DFT (r2SCAN) gives Co2 Mg5 Sc4 (P2/m) a nearest neighbours (Sc–Co) of 2.52 Å, a nearest neighbours (Mg–Co) of 2.88 Å and a nearest neighbours (Mg–Mg) of 2.97 Å.
r2SCAN+rVV10 gives V2MoTe5Se (Cm) a nearest neighbours (V–Se) of 2.51 Å, a nearest neighbours (Mo–Se) of 2.53 Å and a nearest neighbours (V–Te) of 2.71 Å.
DFT (r2SCAN) gives Mg2PSe (Cm) a nearest neighbours (P–P) of 2.30 Å, a nearest neighbours (Mg–P) of 2.46 Å and a nearest neighbours (Mg–Se) of 2.59 Å.
r2SCAN+U gives Cr2 O8 Sc1 Y1 (F222) a nearest neighbours (Cr–O) of 1.69 Å, a nearest neighbours (Sc–O) of 2.20 Å and a nearest neighbours (Y–O) of 2.26 Å.
r2SCAN+rVV10 gives Bi3 Er5 (Pnma) a nearest neighbours (Er–Bi) of 3.05 Å.
r2SCAN+rVV10 predicts that Cs4 I8 K3 Rb1 (R-3m) has a nearest neighbours (K–I) of 3.56 Å, a nearest neighbours (Rb–I) of 3.62 Å and a nearest neighbours (Cs–I) of 3.77 Å.
DFT (r2SCAN) predicts that C3 N1 Nb4 (P2/c) has a nearest neighbours (Nb–C) of 2.16 Å and a nearest neighbours (Nb–N) of 2.29 Å.
DFT (r2SCAN) gives Ir1 O6 Pb1 Pd1 (P-31c) a nearest neighbours (Ir–O) of 1.94 Å, a nearest neighbours (Pd–O) of 2.00 Å and a nearest neighbours (Pb–O) of 2.45 Å.
DFT (r2SCAN) predicts that Ag2Au2Ga3 (C2/m) has a nearest neighbours (Ga–Ga) of 2.54 Å, a nearest neighbours (Au–Ga) of 2.57 Å and a nearest neighbours (Ag–Ga) of 2.78 Å.
r2SCAN+rVV10 gives ScSbTe3 (Pnma) a nearest neighbours (Sc–Te) of 2.84 Å and a nearest neighbours (Sb–Te) of 2.88 Å.
DFT (r2SCAN) gives Mo1 P2 Ti1 (Imm2) a nearest neighbours (Mo–P) of 2.44 Å and a nearest neighbours (Ti–P) of 2.47 Å.
DFT (r2SCAN) predicts that Ba2Pd4InGe3 (P-4m2) has a nearest neighbours (Pd–Ge) of 2.56 Å, a nearest neighbours (Pd–In) of 2.71 Å and a nearest neighbours (Ba–Pd) of 3.43 Å.
DFT (r2SCAN) predicts that Al5 Co6 V1 (Cmmm) has a nearest neighbours (V–Co) of 2.43 Å and a nearest neighbours (Co–Al) of 2.45 Å.
DFT (r2SCAN) gives Al1 Mn1 Mo1 Ru1 (F-43m) a nearest neighbours (Mn–Al) of 2.64 Å, a nearest neighbours (Mo–Mn) of 2.64 Å and a nearest neighbours (Mo–Ru) of 2.64 Å.
DFT (r2SCAN) gives CaIn2Si2O8 (P21/c) a nearest neighbours (Si–O) of 1.62 Å, a nearest neighbours (In–O) of 2.05 Å and a nearest neighbours (Ca–O) of 2.35 Å.
DFT (r2SCAN) predicts that N8 Np3 Pa1 Sr4 (R-3m) has a nearest neighbours (Pa–N) of 2.36 Å, a nearest neighbours (Np–N) of 2.39 Å and a nearest neighbours (Sr–N) of 2.70 Å.
r2SCAN+U predicts that Cr3 Cu2 Mn1 O8 (R-3m) has a nearest neighbours (Mn–O) of 1.94 Å, a nearest neighbours (Cu–O) of 1.95 Å and a nearest neighbours (Cr–O) of 1.98 Å.
DFT (r2SCAN) gives strontium gadolinium tantalate (C2/m) a nearest neighbours (Ta–O) of 1.99 Å, a nearest neighbours (Gd–O) of 2.27 Å and a nearest neighbours (Sr–O) of 2.50 Å.
r2SCAN+rVV10 predicts that C13H10Br2FNO (P-1) has a nearest neighbours (H–N) of 1.05 Å, a nearest neighbours (C–H) of 1.08 Å, a nearest neighbours (C–O) of 1.22 Å, a nearest neighbours (C–N) of 1.34 Å, a nearest neighbours (C–F) of 1.35 Å and a nearest neighbours (C–C) of 1.38 Å.
DFT (r2SCAN) predicts that Ir1 Pd8 Pt2 (C2/m) has a nearest neighbours (Pd–Pd) of 2.72 Å, a nearest neighbours (Ir–Pd) of 2.74 Å and a nearest neighbours (Pt–Pt) of 2.74 Å.
DFT (r2SCAN) gives La2 Pd3 Pt1 Sb4 (P-4m2) a nearest neighbours (Pd–Sb) of 2.60 Å, a nearest neighbours (Pt–Sb) of 2.69 Å and a nearest neighbours (La–Pd) of 3.43 Å.
r2SCAN+rVV10 gives C9H14N3O10S3Sm (P-1) a nearest neighbours (H–O) of 0.97 Å, a nearest neighbours (H–C) of 1.09 Å, a nearest neighbours (C–O) of 1.25 Å, a nearest neighbours (N–C) of 1.33 Å, a nearest neighbours (C–S) of 1.74 Å and a nearest neighbours (Sm–O) of 2.38 Å.
DFT (r2SCAN) predicts that As6 Co1 Ir1 (C2/m) has a nearest neighbours (Co–As) of 2.34 Å and a nearest neighbours (Ir–As) of 2.43 Å.
r2SCAN+rVV10 predicts that Te2 Y5 Zn2 (Cmcm) has a nearest neighbours (Zn–Zn) of 2.58 Å, a nearest neighbours (Y–Zn) of 2.95 Å and a nearest neighbours (Y–Te) of 3.13 Å.
DFT (r2SCAN) gives Mg3 N6 Nb1 Zr2 (C2/m) a nearest neighbours (Nb–N) of 2.15 Å, a nearest neighbours (Zr–N) of 2.21 Å and a nearest neighbours (Mg–N) of 2.22 Å.
r2SCAN+U predicts that Cr1 Li2 Mn2 O6 (P2_1) has a nearest neighbours (Mn–O) of 1.88 Å, a nearest neighbours (Cr–O) of 1.97 Å and a nearest neighbours (Li–O) of 2.00 Å.
r2SCAN+rVV10 predicts that Cd1 In2 S1 Se3 (P1) has a nearest neighbours (In–S) of 2.48 Å, a nearest neighbours (Cd–S) of 2.55 Å and a nearest neighbours (In–Se) of 2.59 Å.
DFT (r2SCAN) gives Ce1 Ni2 P2 Sr1 (P-3m1) a nearest neighbours (Ni–P) of 2.28 Å, a nearest neighbours (Ce–Ni) of 2.95 Å and a nearest neighbours (Sr–P) of 3.16 Å.
r2SCAN+rVV10 gives C14H8Cl4K2O5 (C2/c) a nearest neighbours (H–O) of 0.99 Å, a nearest neighbours (H–C) of 1.08 Å, a nearest neighbours (C–O) of 1.26 Å, a nearest neighbours (C–C) of 1.38 Å, a nearest neighbours (C–Cl) of 1.73 Å and a nearest neighbours (K–O) of 2.71 Å.
DFT (r2SCAN) predicts that Ca2 Cu1 Pt3 (R-3m) has a nearest neighbours (Pt–Cu) of 2.62 Å and a nearest neighbours (Ca–Pt) of 3.04 Å.
DFT (r2SCAN) gives Cu1 Fe2 S4 (R3m) a nearest neighbours (Cu–S) of 2.22 Å and a nearest neighbours (Fe–S) of 2.26 Å.
DFT (r2SCAN) gives Mg1 Ni1 P2 Ru1 (I-4m2) a nearest neighbours (P–P) of 2.18 Å, a nearest neighbours (Ni–P) of 2.29 Å, a nearest neighbours (Ru–P) of 2.29 Å and a nearest neighbours (Mg–P) of 2.96 Å.